Calculated properties

1. BaHN [I4mm]: PBEsol unit-cell volume (6 atoms) 101.7 Å³
2. TaTiC$_{2}$ [P2/m]: PBEsol unit-cell volume 125.4 Å³, number of atoms in the cell 12